{"formula": "orthorhombic RbSb3O4Cl2", "sg": "Amm2, orthorhombic", "xc": "r2SCAN", "ρ_calc [g/cc]": 4.93, "decomposition energy (negative if stable) [meV atom⁻¹]": 59, "cohesion energy [eV/atom]": 3.69}